Computed values

According to PBEsol+SOC, Ni6CoPt in P-6m2 has a net magnetic moment of 0.73 μB per atom.

At the r²SCAN with HSE06 band edges level, the Ag$_{\mathrm{Zn}}$ defect in GaZnAgS$_{3}$ in Cm, No. 8 (at the chemical potential limit most favorable to the defect) shows a formation energy with Fermi level in mid gap of 0.05 eV.

At the DFT (r2SCAN) level, Au$_{15}$Pd$_{2}$Ba$_{2}$ in R-3m, No. 166 shows a field gradient Vzz (Ba) of 4.44 ×10²¹ V/m², a field gradient's asymmetry (Ba) of 0.00, a quadrupole coupling size (Ba) of 25.3 MHz, a highest NQR line (Ba) of 12.7 MHz, a field gradient Vzz (Pd) of 3.41 ×10²¹ V/m² and a field gradient's asymmetry (Pd) of 0.00.

At the DFT (r2SCAN) level, PtNiZr$_{2}$ in Amm2, No. 38 shows an elastic constant (C44) of 20.2 GPa, an elastic constant (C55) of 83.7 GPa and an elastic constant (C66) of 82.5 GPa.